Calculations on MgI2(0001) on top of GaS(0001) with r2SCAN+rVV10 yield a work of separation of 0.185 J m-2, a minimum atom–atom distance between film and substrate of 3.81 Å and an interface dipole of -0.0528 eV.